[r²SCAN with HSE06 band edges] SrYF5 (C2/c), Mn on Y's site, in the growth that favours it most: E_f(q = +3, EF = E_VBM) = -3.17 eV, E_f(q = +1, EF = E_VBM) = -2.01 eV, E_f(q = -1, EF = E_VBM) = 4.89 eV, E_f(q = -2, EF = E_VBM) = 14.31 eV
[r²SCAN with HSE06 band edges] KBaYSi2O7 (P21/c), Zr on Y's site, in the growth that favours it most: E_f(q = +1, EF = E_VBM) = -4.16 eV, E_f(q = 0, EF = E_VBM) = 1.50 eV, E_f(q = -1, EF = E_VBM) = 7.95 eV
[r²SCAN+rVV10 with HSE06 band edges] Rb2GeS3 (C2/m), N substituting for S (N_S), site 4g at 0 0.26 0, in the growth that favours it most: E_f(q = +3, EF = E_VBM) = 2.44 eV, E_f(q = +2, EF = E_VBM) = 2.25 eV, E_f(q = +1, EF = E_VBM) = 2.36 eV, E_f(q = 0, EF = E_VBM) = 2.59 eV, E_f(q = -1, EF = E_VBM) = 4.27 eV
[r²SCAN with HSE06 band edges] Y3O4Br (Cmcm), Br antisite on the O site (Br_O), site 4c at 0 0.57 0.25, in the growth that favours it most (remark: further charges may be stable): E_f(q = +1, EF = E_VBM) = -2.94 eV, E_f(q = 0, EF = E_VBM) = 1.88 eV, E_f(q = -1, EF = E_VBM) = 7.20 eV